Computed values

crystal, symmetry, method, result
CsRbS2, Imm2, r2SCAN meta-GGA, volume of the unit cell 324.2 Å³; number of formula units Z 2
orthorhombic Ra₃PbSe₄ (radium lead selenide), No. 65, r2SCAN+rVV10, unit cell volume 587.0 Å³; number of atoms in the cell 16; volume per atom 36.69 Å³
monoclinic Ge₂P₃N, No. 4, optB88-vdW, volume of the conventional unit cell (12 atoms) 210.5 Å³
rhombohedral Sc₂PN, No. 166, r2SCAN meta-GGA, conventional cell volume (hexagonal axes) 176.6 Å³; number of formula units Z 3; volume per atom 14.72 Å³
orthorhombic BaCeO₃ (barium cerium oxide), No. 74, r2SCAN meta-GGA, volume of the conventional unit cell 343.2 Å³; number of formula units Z 4
CaAgGe2, P21/m, GGA-PBEsol, conventional cell volume 165.5 Å³; number of formula units Z 2; volume per atom 20.69 Å³
cubic intermetallic YMgAl₄, No. 216, r2SCAN meta-GGA, cell volume (Z = 4) 466.8 Å³
tetragonal Cs₂MnF₂Cl₄, No. 139, rMS-RPBEl, volume of the unit cell 610.3 Å³; number of atoms in the cell 18; volume per atom 33.91 Å³
trigonal MnF₂ (manganese fluoride), No. 162, r2SCAN meta-GGA, unit-cell volume 114.2 Å³; number of atoms in the cell 9
IrCu2Al, Cmmm, GGA-PBE, unit cell volume 106.8 Å³; number of atoms in the cell 8
orthorhombic Na₄Si₅O₁₂, No. 46, r2SCAN+rVV10, unit cell volume 1121 Å³; number of atoms in the cell 84
LiNbO3-type ZnSnO₃, No. 161, GGA-PBE, volume of the conventional unit cell (hexagonal axes) 357.2 Å³; number of atoms in the cell 30
rhombohedral Ga₄Al₃Sb₄As₃, No. 160, GGA-PBEsol, "cell volume V (hexagonal axes, 42 atoms) 1097 Å³; volume per atom 26.11 Å³"
orthorhombic TiVSi₄ (titanium vanadium silicide), No. 38, r2SCAN meta-GGA, unit-cell volume 161.7 Å³; number of formula units Z 2
C16 Zr₂Rh, -, r2SCAN meta-GGA, cell volume 238.5 Å³; number of formula units Z 4
ZrIBr2, Amm2, HSEsol, conventional cell volume (16 atoms) 578.4 Å³; volume per atom 36.15 Å³
MgBeCd4Zn2Te8, Cm, GGA-PBEsol, cell volume 985.4 Å³; number of atoms in the cell 32
cubic RbTiCl₃ (rubidium titanium chloride), No. 221, r2SCAN+U+rVV10, unit cell volume 130.1 Å³; number of formula units Z 1
cubic CsKNiF₆ (cesium potassium nickel fluoride), No. 216, DFT-LDA, unit cell volume (36 atoms) 565.5 Å³
hexagonal PbZrSe₃ (lead zirconium selenide), No. 194, r2SCAN meta-GGA, cell volume V 275.2 Å³; number of atoms in the cell 10
orthorhombic intermetallic LaPdCuAl₅, No. 44, r2SCAN meta-GGA, conventional cell volume (Z = 2) 289.0 Å³; volume per atom 18.06 Å³
Ba2SnO4, Fddd, GGA-PBEsol, volume of the unit cell 1106 Å³; number of atoms in the cell 56
rhombohedral Fe₂O₃ (iron oxide), No. 167, GGA-PBE, volume of the conventional unit cell (hexagonal axes) 264.1 Å³; number of formula units Z 6
orthorhombic ZrIrSi (zirconium iridium silicide), No. 62, r2SCAN meta-GGA, volume of the conventional unit cell (Z = 4) 192.4 Å³